Computed values

formula	symmetry	functional	remark	result
Ti2AgAu	P4mm	r²SCAN	-	elastic tensor component C11 188 GPa; elastic tensor component C12 120 GPa; elastic tensor component C13 120 GPa; elastic tensor component C33 181 GPa; elastic tensor component C44 90.5 GPa; elastic tensor component C66 103 GPa
MnNbO3	P-1	r2SCAN+U	-	elastic tensor component C44 43.0 GPa; elastic tensor component C55 51.8 GPa; elastic tensor component C66 68.5 GPa; elastic tensor component C14 13.0 GPa; elastic tensor component C15 -10.9 GPa; elastic tensor component C16 -13.8 GPa
Sc6C3S2	C2/m	r²SCAN	-	elastic tensor component C11 230 GPa; elastic tensor component C12 60.9 GPa; elastic tensor component C13 52.5 GPa; elastic tensor component C22 235 GPa; elastic tensor component C23 53.6 GPa; elastic tensor component C33 194 GPa
Bi2O2(SO3)	P1	r²SCAN	-	elastic tensor component C24 -1.9 GPa; elastic tensor component C25 -8.5 GPa; elastic tensor component C26 4.7 GPa; elastic tensor component C34 10.5 GPa; elastic tensor component C35 -10.7 GPa; elastic tensor component C36 1.4 GPa
RbTeF5	Pnma	r²SCAN	-	elastic tensor component C44 9.1 GPa; elastic tensor component C55 7.7 GPa; elastic tensor component C66 13.6 GPa
NiPdAg	P4/nmm	r²SCAN	-	elastic tensor component C11 209 GPa; elastic tensor component C12 103 GPa; elastic tensor component C13 140 GPa; elastic tensor component C33 176 GPa; elastic tensor component C44 72.0 GPa; elastic tensor component C66 52.5 GPa
layered antiperovskite Li7O2Br3	I4/mmm	r²SCAN	-	elastic tensor component C11 80.4 GPa; elastic tensor component C12 25.2 GPa; elastic tensor component C13 24.8 GPa; elastic tensor component C33 51.6 GPa; elastic tensor component C44 30.1 GPa; elastic tensor component C66 38.1 GPa
Sr2Pt4AuIn3	P-4m2	r²SCAN	-	elastic tensor component C11 108 GPa; elastic tensor component C12 73.3 GPa; elastic tensor component C13 89.9 GPa; elastic tensor component C33 141 GPa; elastic tensor component C44 20.6 GPa; elastic tensor component C66 28.8 GPa
Zr2V2C3	C2/m	r²SCAN	-	elastic tensor component C11 352 GPa; elastic tensor component C12 138 GPa; elastic tensor component C13 155 GPa; elastic tensor component C22 405 GPa; elastic tensor component C23 66.2 GPa; elastic tensor component C33 400 GPa
Ca3Ce2ThN6	C2/m	r²SCAN	-	elastic tensor component C11 200 GPa; elastic tensor component C12 91.7 GPa; elastic tensor component C13 87.2 GPa; elastic tensor component C22 261 GPa; elastic tensor component C23 67.6 GPa; elastic tensor component C33 232 GPa
RbV3O8	P2_1/m	r²SCAN	-	elastic tensor component C11 94.3 GPa; elastic tensor component C12 33.5 GPa; elastic tensor component C13 10.7 GPa; elastic tensor component C22 73.0 GPa; elastic tensor component C23 4.9 GPa; elastic tensor component C33 53.7 GPa
MnTi2GeO6	R3	r2SCAN+U	-	elastic tensor component C15 2.5 GPa
BaHf(PO4)2	P-3m1	r²SCAN	-	elastic tensor component C11 178 GPa; elastic tensor component C12 81.5 GPa; elastic tensor component C13 31.6 GPa; elastic tensor component C33 82.8 GPa; elastic tensor component C44 45.7 GPa; elastic tensor component C14 13.7 GPa
RbYbS2	R-3m	r2SCAN+rVV10	-	elastic tensor component C11 87.6 GPa; elastic tensor component C12 23.4 GPa; elastic tensor component C13 28.7 GPa; elastic tensor component C33 84.0 GPa; elastic tensor component C44 28.5 GPa; elastic tensor component C14 11.5 GPa
ordered Mg0.5Zn0.5Se	Pnma	r2SCAN+rVV10	elastically unstable	elastic tensor component C11 79.4 GPa; elastic tensor component C12 28.5 GPa; elastic tensor component C13 32.1 GPa; elastic tensor component C22 65.4 GPa; elastic tensor component C23 29.0 GPa; elastic tensor component C33 62.3 GPa
chalcopyrite cadmium tin phosphide	I-42d	r2SCAN+rVV10 and r2SCAN	-	elastic tensor component C11 94.5 GPa; elastic tensor component C12 53.9 GPa; elastic tensor component C13 55.1 GPa; elastic tensor component C33 92.2 GPa; elastic tensor component C44 42.8 GPa; elastic tensor component C66 41.7 GPa
Zn2GeSiN4	P2_1	r²SCAN	-	elastic tensor component C11 362 GPa; elastic tensor component C12 93.6 GPa; elastic tensor component C13 138 GPa; elastic tensor component C22 413 GPa; elastic tensor component C23 105 GPa; elastic tensor component C33 348 GPa
Y3PtIn5	P-62m	r²SCAN	-	elastic tensor component C11 133 GPa; elastic tensor component C12 48.2 GPa; elastic tensor component C13 53.1 GPa; elastic tensor component C33 130 GPa; elastic tensor component C44 63.7 GPa
MoAl5	R-3c	r²SCAN	-	elastic tensor component C11 237 GPa; elastic tensor component C12 59.3 GPa; elastic tensor component C13 76.5 GPa; elastic tensor component C33 299 GPa; elastic tensor component C44 111 GPa; elastic tensor component C14 4.6 GPa
Ca2RuAuN	P4/mmm	r²SCAN	-	elastic tensor component C11 134 GPa; elastic tensor component C12 23.8 GPa; elastic tensor component C13 49.7 GPa; elastic tensor component C33 399 GPa; elastic tensor component C44 31.7 GPa; elastic tensor component C66 19.9 GPa
Pd6PtBi2	C2/m	r²SCAN	-	elastic tensor component C46 -2.0 GPa
Rb2CuVS4	Fddd	r2SCAN+rVV10	-	elastic tensor component C11 89.6 GPa; elastic tensor component C12 18.8 GPa; elastic tensor component C13 10.9 GPa; elastic tensor component C22 33.1 GPa; elastic tensor component C23 13.3 GPa; elastic tensor component C33 34.9 GPa
C10H16CoO10	P-1	r2SCAN+U+rVV10	-	elastic tensor component C45 1.6 GPa; elastic tensor component C46 0.1 GPa; elastic tensor component C56 2.6 GPa
Na2Mg(SeO4)2·2H2O	P-1	r²SCAN	-	elastic tensor component C11 104 GPa; elastic tensor component C12 27.6 GPa; elastic tensor component C13 19.7 GPa; elastic tensor component C22 81.7 GPa; elastic tensor component C23 29.1 GPa; elastic tensor component C33 81.3 GPa